Simulation summary

formula; symmetry; theory; remark; result
Sr2Fe2O5; P4/mmm; HSE06 hybrid DFT; other calculations of this phase find no net moment; magnetic moment 8.00 μB per formula unit
Cu2GaBS4; I-42m; r2SCAN meta-GGA; -; net magnetic moment 0.00 μB/formula unit
LiEr3Ir2; P4/mmm; DFT (PBEsol); 4f moments left out; total spin moment per formula unit 0.00 μB
CoPt2Cu; P4/mmm; PBEsol+SOC; other calculations of this phase find no net moment; total spin moment 2.52 μB per formula unit
Sr2NiO3Cl; P4/nmm; DFT (PBEsol); -; magnetic moment 0.91 μB per formula unit
Mg30CoHfO32; P4/mmm; r2SCAN+U; -; net moment per formula unit 3.00 μB
Pd3S4; Fd-3m; r2SCAN meta-GGA; -; total spin moment per formula unit 0.00 μB
scheelite-type PuGeO4; -; r2SCAN+rVV10; the magnetic order is undecided; magnetic moment 0.00 μB per formula unit
FeCoNi; I4mm; DFT-LDA; -; magnetic moment 4.70 μB/formula unit
brannerite-type MnV2O6; C2/m; r2SCAN+U; the magnetic order is undecided; total spin moment 5.00 μB/formula unit
Sr2ZnAl3; Cm; DFT (PBEsol); -; net magnetic moment 0.00 μB per formula unit
YMnB; P4/nmm; r2SCAN+rVV10; the magnetic order is undecided; magnetic moment 2.06 μB/formula unit
CePtH; Cmcm; r2SCAN meta-GGA; -; total magnetization per formula unit 0.85 μB
ZnGeSb2; Pna21; r2SCAN+rVV10; -; net magnetic moment 0.00 μB per formula unit
double perovskite Sr2FeIrO6; C2/m; r2SCAN+U; -; net magnetic moment 7.0 μB per formula unit
brannerite-type CdV2O6; -; r2SCAN+rVV10; -; total spin moment 0.00 μB per formula unit
CaLa2VO6; R-3; r2SCAN meta-GGA; -; total magnetic moment 1.0 μB per formula unit
NaPaF6; P42/m; r2SCAN+rVV10; -; total spin moment 0.00 μB per formula unit
HfMnCuRh; F-43m; DFT (PBEsol); another spin order may be lower; magnetic moment per formula unit 4.02 μB
SrHfP2; R-3m; r2SCAN meta-GGA; -; net magnetic moment 0.00 μB per formula unit
PtFe2Ni; R-3m; HSE06 hybrid DFT; another spin order may be lower; magnetic moment per formula unit 7.83 μB
Rb2Zn(SeO3)2; R-3m; r2SCAN+rVV10; -; total magnetic moment 0.00 μB per formula unit
CaMnCo4O8; F-43m; r2SCAN meta-GGA; another spin order may be lower; total spin moment 5.00 μB/formula unit
cubic spinel Mn3O4; -; LDA+U; another spin order may be lower; magnetic moment per formula unit 3.00 μB
ScHf2N3; P-3m1; r2SCAN+rVV10; -; total magnetic moment 0.00 μB per formula unit
MoGeO4; Pmmm; DFT (PBEsol); another spin order may be lower; magnetic moment per formula unit 0.58 μB
RbCoTiF7; Cmcm; r2SCAN meta-GGA; another spin order may be lower; net moment 3.0 μB/formula unit
Be2PN3; Cmc21; r2SCAN meta-GGA; -; magnetic moment 0.00 μB/formula unit
CaDy4Pd2Bi; I4/mcm; r2SCAN meta-GGA; 4f moments left out; total magnetic moment per formula unit 0.00 μB
Na2CdSnS4; I-4; HSE06 hybrid DFT; -; net magnetic moment 0.00 μB/formula unit
Li4SrSb2; P63/mmc; r2SCAN meta-GGA; -; total spin moment per formula unit 0.00 μB
CoNiCu4; P4/mmm; PBEsol+SOC; another spin order may be lower; magnetic moment per formula unit 1.63 μB